| Compound | Space group | Method | Remark | Result |
|---|---|---|---|---|
| Ni5PtCo2 | I4/mmm | HSE06 | doubtful: the cell isn't fully relaxed | conventional cell volume (16 atoms) 193.6 Å³ |
| tetragonal Li4OCl2 | #139 | r2SCAN | - | unit-cell volume (14 atoms) 184.7 Å³ |
| tetragonal FeRh2O6 | #136 | r2SCAN | - | unit-cell volume 176.8 Å³; number of formula units Z 2 |
| hexagonal SnZnSeTe | #186 | r2SCAN+rVV10 | - | volume of the conventional unit cell (Z = 2) 237.9 Å³ |
| trigonal MgAs2O6 | #162 | TPSS | - | conventional cell volume 92.52 Å³; number of atoms in the cell 9; volume per atom 10.28 Å³ |
| monoclinic Ag2PO3F (silver fluorophosphate) | #15 | r2SCAN | - | conventional cell volume (Z = 8) 752.1 Å³ |
| GdBi17Sb6TeSe35 | Pm | r2SCAN+rVV10 | - | conventional cell volume (Z = 1) 1765 Å³; volume per atom 29.41 Å³ |
| monoclinic WTiO4 | #13 | MACE-MPA-0 (machine-learned potential) | doubtful: it relaxed to a cell whose proportions differ from the given one's by over 8% | unit-cell volume 136.5 Å³; number of atoms in the cell 12; volume per atom 11.37 Å³ |
| ThCuSn | P63/mmc | r2SCAN | - | cell volume V 142.6 Å³; number of atoms in the cell 6 |
| hexagonal KAuCl2 | #194 | HISS+SOC | - | cell volume V 308.3 Å³; number of formula units Z 2; volume per atom 38.54 Å³ |
| hexagonal GaI3O9 | #173 | PBEsol | - | conventional cell volume 370.1 Å³; number of atoms in the cell 26 |
| NiAs-type NiBi | P63/mmc | r2SCAN+rVV10 | - | conventional cell volume (4 atoms) 75.76 Å³ |
| rhombohedral Ga3Al2P3Sb2 | #160 | r2SCAN | - | conventional cell volume (hexagonal axes, 30 atoms) 710.3 Å³ |
| monoclinic Be2Ge2Sb3P | #5 | r2SCAN | - | cell volume 370.6 Å³; number of formula units Z 2 |
| rhombohedral Mg2HgZnS4 | #160 | r2SCAN | - | unit cell volume (hexagonal axes) 544.0 Å³; number of atoms in the cell 24; volume per atom 22.67 Å³ |
| KLiO | Cmce | r2SCAN | - | unit cell volume 348.7 Å³; number of atoms in the cell 24 |